First-principles data

formula & space group & functional & result \\
\hline
LaPt$_2$Cu & R$\bar{3}$m & r²SCAN & Fermi-level DOS projected onto La 5d orbitals (per eV per La atom) 0.49; Fermi-level DOS projected onto La 4f orbitals (per eV per La atom) 0.046; Fermi-level DOS projected onto Pt 5d orbitals (per eV per Pt atom) 0.20; Fermi-level DOS projected onto Cu 3d orbitals (per eV per Cu atom) 0.20 \\
Na2OsO4 & P-62m & r²SCAN & formation energy from the elements -1.52 eV per atom \\